First-principles data

Crystal; Space group; System; Functional; Remark; Result
Ag2 C2 O6 Zn1; #148; -; r²SCAN shifted to the HSE06 gap; -; "refractive index at 589 nm (across c) 1.95; refractive index at 589 nm (along c) 1.74"
In1 Pt2 Y1; #38; -; DFT (r2SCAN); -; "field gradient Vzz (Y) -2.54 ×10²¹ V/m²; field gradient's asymmetry (Y) 0.29; field gradient Vzz (In) -6.78 ×10²¹ V/m²; field gradient's asymmetry (In) 0.95; quadrupole coupling size (In) 127 MHz; highest NQR line (In) 19.5 MHz"
SrO2 (strontium peroxide); #15; at 300 K; DFT (r2SCAN); -; "frequency below which heat is carried (50%) 76 cm-1; frequency below which heat is carried (90%) 183 cm-1"
As3 In4 P1; #215; interstitial Zn atom (Zn_{i}); a hydrogen-like model (on r²SCAN+rVV10's band mass); a hydrogen-like estimate; "defect's donor level, below the conduction-band bottom 0.00 eV; defect's deepest level, from the nearer band edge 0.02 eV"
As5 In1 Pt3; #29; -; r²SCAN+rVV10; -; formation energy -0.49 eV per atom
YPd2Ga2; I4/mmm; -; DFT (r2SCAN); -; "permittivity at 633 nm (ε1) -9.4; permittivity at 633 nm (ε2) 7.9"
Ir1 Mn2 Ti3; #123; -; DFT (r2SCAN); -; "resistivity times mean free path along worst axis 23.2 ×10⁻¹⁶ Ω m²; spin polarisation of current -22 %"
alpha-calcium pentafluoroaluminate; #15; F 1s core level; hybrid DFT (HSE06); -; binding energy from the valence band top 680.05 eV
Ba2ZrTiO6; Fm-3m; -; DFT (r2SCAN); -; "band edge's slope at 300 K (valence edge at a fixed lattice) 0.21 meV/K; band edge's zero point shift (valence edge at a fixed lattice) 245 meV; band edge's shift at 300 K (valence edge at a fixed lattice) 272 meV"
Au3 Ge4 Sr2 Zn1; #115; -; DFT (r2SCAN); -; "electron phonon coupling lambda 0.61; three lowest branches share of lambda 26 %; superconducting temperature 1.4 K; superconducting temperature anisotropic 1.5 K; superconducting temperature by McMillan's formula 1.7 K; superconducting temperature by Allen and Dynes formula 1.8 K"
Ca3 Cu2 Mg2 Sb4; #164; at 600 K; r²SCAN+rVV10; -; "median free path (heat carriers) 11 nm; median speed (heat carriers) 2.3 km/s; median lifetime (heat carriers) 4.8 ps"
Ti6C5F; C2/m; -; DFT (r2SCAN); -; "unscreened plasma energy of free electrons 4.00 eV; least unscreened plasma energy over polarisations 3.69 eV; lowest plasmon 11.35 eV; sunlight absorbed by an opaque piece 54 %; daylight through a 10 nm film 38 %; width of hyperbolic range 0.00 eV"
As4 Be1 Ge2 Zn1; #121; -; r²SCAN+rVV10; -; bulk modulus 76 GPa
CuAlSi2O6; R32; -; DFT (r2SCAN); -; lowest optical phonon at the zone centre (negative if imaginary) -323.3 cm⁻¹
Sr2Ag2IrO6; C2/m; -; DFT (r2SCAN); -; volume 18.0 Å³ per atom
VS (vanadium monosulfide); #194; (10-12)-oriented surface, terminated by S over 2 V, from the bulk band edges; DFT (r2SCAN); -; surface ionization energy 4.25 eV
Co1 Ge1 Ti1; #189; -; DFT (r2SCAN); -; "reflectance (450 nm) 58 %; reflectance (550 nm) 56 %; reflectance (633 nm) 55 %; reflectance (650 nm) 54 %"
Mg1 Se2 Te3 Zn4; #160; -2% uniaxial strain along [1-100]; SevenNet-l3i5 (machine-learned potential); -; lowest optical phonon at the zone centre (negative if imaginary) 28.48 cm⁻¹
Cu1 Sc1 Se1 Sr1 Te2; #63; -; r²SCAN+rVV10 and r²SCAN; -; "electron Frohlich coupling 0.963; electron polaron binding 24 meV; electron polaron mass 0.64 m_e; hole Frohlich coupling 0.841; hole polaron binding 21 meV; hole polaron mass 0.41 m_e"
Co6 Sc4 Ta1 Ti1; #139; -; DFT-PBEsol; -; "transverse speed of sound in a polycrystal 2.824 km/s; elastic Debye temperature 388.0 K"
Mo1 Se8 W3; #187; -; PBEsol+DMFT; -; "largest lasting moment of a d shell in the paramagnet 0.036 μB; largest instantaneous moment of a d shell 1.755 μB"
ZrCuSiAs-type LaZnAsO; -; -; r²SCAN shifted to the HSE06 gap; -; "calculated onset above band gap 1.21 eV; onset of direct absorption at 10 per μm 2.99 eV; direct absorption at 589 nm 0.033 per μm; efficiency of an ideal solar cell 0.5 μm thick by direct absorption 6.1 %"
Cd2 Cs2 Li2 Se1 Te3; #5; -; optB88-vdW; -; formation energy -1.03 eV per atom
In3 Mg4 Zn1; #123; -; DFT (r2SCAN); -; "width of hyperbolic range 0.00 eV; mean interband ε2 from 800 to 2500 nm 24"
Bi1 In1 La2; #63; -; r²SCAN+rVV10; -; "shear modulus 26.2 GPa; Young's modulus 67.0 GPa; Poisson ratio 0.28; density 7.14 g/cm³; hydrostatic bulk modulus 50.0 GPa; universal anisotropy index 1.2"
Hf2Ti2N3; Imm2; -; DFT-PBEsol; -; "lowest optical phonon at the zone centre (negative if imaginary) 131.6 cm⁻¹; electron-phonon coupling constant λ 0.443; electrons' mean free path at 300 K 5.295 nm"
CdZnSe2; P-4m2; interstitial Se, in the growth that favours it most; r²SCAN+rVV10 with HSE06 band edges; -; "formation energy with Fermi level at valence band top (charge +2) 1.79 eV; formation energy with Fermi level at valence band top (charge +1) 1.17 eV; formation energy with Fermi level at valence band top (charge 0) 1.46 eV; formation energy with Fermi level at valence band top (charge -1) 3.77 eV; formation energy with Fermi level at valence band top (charge -2) 6.13 eV"
beta-tellurium trioxide; -; -4.5% biaxial strain in the (11-20) plane; DFT (r2SCAN); -; "energy relative to the unstrained cell 54.95 meV/atom; mean in-plane stress, positive in tension -18.25 GPa"
U2IrC2; I4/mmm; -; DFT (r2SCAN); -; "unscreened plasma energy of free electrons 2.88 eV; least unscreened plasma energy over polarisations 1.69 eV; lowest plasmon 16.71 eV; sunlight absorbed by an opaque piece 44 %; daylight through a 10 nm film 23 %; width of hyperbolic range 0.00 eV"
O1 Ru1 Zr6; #2; -; DFT (r2SCAN); -; bulk modulus 129 GPa
S1 Se1 Sn1; #160; -; SCAN+rVV10; doubtful: it relaxed to a cell whose proportions differ from the given one's by over 8%; volume 23.9 Å³ per atom
Br4 Eu1 Ra1; #15; -; r²SCAN+rVV10; -; "energy above hull 51 meV/atom; cohesive energy 4.04 eV/atom; density 5.46 g/cm³; formation energy with spin-orbit coupling -2.362 eV/atom"